Computed values

AuSnSbTe$_3$ (space group P2$_1$/m) by r2SCAN+rVV10 → hole eff. mass (b direction) 0.080 mₑ, hole mass 5° off [101] 0.40 mₑ, hole mass 5° off [10$\bar{1}$] 2.5 mₑ